Computed values

According to DFT (r2SCAN), orthorhombic CrP2 (space group Cmc21) has a unit cell volume (12 atoms) of 153.4 Å³. According to DFT (LDA), rock-salt ScN has a unit cell volume of 86.46 Å³ and a number of formula units Z of 4. At the DFT (PBE) level, antiperovskite Ca3SnO (space group Pm-3m) shows a unit cell volume of 113.5 Å³ and a number of formula units Z of 1. At the PET-OMat-S (machine-learned potential) level, monoclinic Y2C3N6 (space group C2/m) shows a unit cell volume of 285.7 Å³, a number of atoms in the cell of 22 and a volume per atom of 12.99 Å³. At the hybrid DFT (HSE06) level, hexagonal VCsCl3 (space group P63/mmc) (remark: not the ground state) shows a unit cell volume of 293.8 Å³, a number of formula units Z of 2 and a volume per atom of 29.38 Å³. According to HISS, hexagonal Ni5Ta (space group P-62m) has a unit cell volume (Z = 1) of 67.88 Å³. At the DFT (r2SCAN) level, orthorhombic Zr2HfGeO8 (space group Cmm2) shows a unit cell volume of 284.8 Å³, a number of atoms in the cell of 24 and a volume per atom of 11.87 Å³. At the HISS level, D024 Pd3Zr (space group P63/mmc) shows a unit cell volume of 253.9 Å³, a number of atoms in the cell of 16 and a volume per atom of 15.87 Å³. According to PET-MAD-S 1.6 (machine-learned potential), delafossite InCuO2 (space group R-3m) has a unit cell volume (hexagonal axes, Z = 3) of 163.7 Å³. According to DFT (PBEsol), triclinic CdAg2SiSTe3 (space group P1) has a unit cell volume of 448.0 Å³ and a number of atoms in the cell of 16. According to PET-MAD-S 1.6+D3(BJ) (machine-learned potential), monoclinic Se2F (space group C2/m) has a unit cell volume of 230.3 Å³ and a number of formula units Z of 4. At the DFT (PBE) level, rhombohedral IrMgAs2 (space group R3m) shows a unit cell volume (hexagonal axes) of 287.4 Å³, a number of atoms in the cell of 12 and a volume per atom of 23.95 Å³. At the DFT (r2SCAN) level, tetragonal AgPd2Cr (space group P4/mmm) shows a unit cell volume of 61.62 Å³ and a number of atoms in the cell of 4. According to r²SCAN+rVV10, tetragonal Ag2KPSe4 (space group I-42m) has a unit cell volume of 405.1 Å³, a number of formula units Z of 2 and a volume per atom of 25.32 Å³. At the hybrid DFT (HSE06) level, Rb2TeO2F4 (space group I4/m) shows a unit cell volume of 364.9 Å³ and a number of formula units Z of 2. According to DFT (PBEsol), Pd4NiCu3 (space group P4/mmm) has a unit cell volume (Z = 1) of 103.3 Å³. At the HSE12 level, ScTiCuGa (space group P4mm) shows a unit cell volume of 65.63 Å³ and a number of formula units Z of 1. According to r²SCAN+rVV10, cubic CrNaCs2Cl6 (space group Fm-3m) has a unit cell volume of 1063 Å³ and a number of formula units Z of 4. According to r²SCAN+rVV10+SOC, monoclinic CdSbS2Br (space group C2/m) has a unit cell volume (20 atoms) of 490.7 Å³. According to DFT (r2SCAN), tetragonal Fe2NbLiP2 (space group P4mm) has a unit cell volume of 78.48 Å³ and a number of formula units Z of 1. At the rev-vdW-DF2 level, monoclinic MnGeSSe (space group Pm) shows a unit cell volume of 158.6 Å³, a number of formula units Z of 2 and a volume per atom of 19.83 Å³. At the DFT (PBEsol) level, cubic In4Sb3As (space group P-43m) shows a unit cell volume of 264.0 Å³ and a number of formula units Z of 1. At the SG4 level, tetragonal CdBaSb2 (space group P4/nmm) shows a unit cell volume of 243.0 Å³ and a number of atoms in the cell of 8. At the DFT (r2SCAN) level, orthorhombic Cu2SrS2 (space group Fddd) shows a unit cell volume (40 atoms) of 756.4 Å³.